First-principles data

Ca2Co2As2N (C2/m) was studied in DFT (r2SCAN), where its elastic constant (C11) equals 165 GPa, its elastic constant (C12) equals 41.7 GPa, its elastic constant (C13) equals 34.0 GPa, its elastic constant (C22) equals 147 GPa, its elastic constant (C23) equals 54.2 GPa and its elastic constant (C33) equals 104 GPa.